With r²SCAN, we obtain for Y2IrAu3Ga4 [P-4m2] an average Bader volume of Y of 16.0 Å³, an average Bader volume of Ir of 22.7 Å³, an average Bader volume of Au of 24.9 Å³ and an average Bader volume of Ga of 15.0 Å³.

Calculations on CoMnP2O7 [P1] with r²SCAN+U (remark: without LO-TO splitting) yield an ω$_{max}$(Γ) of 1109 cm⁻¹.

With HSE06+D3(BJ), we obtain for C$_{28}$H$_{12}$F$_{4}$N$_{4}$O$_{2}$S$_{2}$ [P$\bar{1}$, No. 2] (remark: doubtful) a hole effective mass (harmonic mean over directions) of 1.540 m_e.

Calculations on the Y$_{2}$BiO$_{2}$(001)/Cu$_{2}$ZnSnSe$_{4}$(100) interface with r²SCAN+rVV10 (remark: this method failed a lab check: work of separation) yield an ideal work of separation (W$_{sep}$) of 2.32 J/m².

With r²SCAN, we obtain for the (10-11) surface of SrMo6S8 [R-3] (ending in half a plane of Sr over S) a surface energy σ of 0.6 J/m².

Calculations on VIn$_{3}$O$_{4}$Cl$_{4}$ [Fmm2, No. 42] with MACE-MPA-0+D3(BJ) (machine-learned potential) yield a softest optical mode frequency at q = 0 (negative if unstable) of 67.83 cm⁻¹.

With r²SCAN, we obtain for Ca$_{3}$Zn$_{8}$Ga [R3m, No. 160] a g(E$_{F}$) of 0.38 per eV per atom.

Calculations on Hf$_{2}$TiGeO$_{8}$ [Cmm2, No. 35] with GGA-PBEsol yield a softest optical mode frequency at q = 0 (negative if unstable) of 76.42 cm⁻¹, a lattice thermal conductivity (κ$_{xx}$ + κ$_{yy}$ + κ$_{zz}$)/3 at 300 K of 6.091 W/(m·K) and an average lattice thermal conductivity of the isotopically pure crystal at 300 K of 6.111 W/(m·K).

Calculations on a neutral vacant chlorine site (Va$_\text{Cl}$) in K$_{2}$SCl$_{6}$ [Fm$\bar{3}$m, No. 225] (simulation box of 36 atoms) with DFT-LDA yield a calculated E$_{gap}$ (HOMO-LUMO) of 0.422 eV.

Calculations on PbAlO(BO3) [Pnma] with r²SCANh yield an aggregate shear modulus of 55.5 GPa, an aggregate Young's modulus of 138 GPa, an isotropic transverse contraction ratio of 0.244, a c$_{11}$ of 91.3 GPa, a c$_{12}$ of 39.3 GPa and a c$_{13}$ of 85.6 GPa.

With r²SCAN with HSE06 band edges, we obtain for Mg vacancy in Ba2MgSi2O7 [C2/c] (in the growth that favours it most) a formation energy E$_{f}$ of the defect with charge +2 for a Fermi level at the top of the valence band of 2.47 eV, a formation energy E$_{f}$ of the defect with charge +1 for a Fermi level at the top of the valence band of 3.58 eV, a formation energy E$_{f}$ of the defect with charge -1 for a Fermi level at the top of the valence band of 5.95 eV and a formation energy E$_{f}$ of the defect with charge -2 for a Fermi level at the top of the valence band of 8.55 eV.

Calculations on Cu$_{2}$ZrTe$_{2}$Se [C2/m, No. 12] with HSE06 + SOC yield an electrical conductivity per relaxation time σ/τ of the undoped material in its most conductive direction at 300 K of 3.5e-05 ×10¹⁸ per Ω m s, an electrical conductivity per relaxation time σ/τ of the undoped material in its most conductive direction at 600 K of 0.030 ×10¹⁸ per Ω m s, an electrical conductivity per relaxation time σ/τ of the undoped material in its most conductive direction at 900 K of 0.35 ×10¹⁸ per Ω m s, a second-largest eigenvalue of the σ/τ tensor at zero doping and 300 K of 9.6e-06 ×10¹⁸ per Ω m s, a second-largest eigenvalue of the σ/τ tensor at zero doping and 600 K of 0.0084 ×10¹⁸ per Ω m s and a second-largest eigenvalue of the σ/τ tensor at zero doping and 900 K of 0.10 ×10¹⁸ per Ω m s.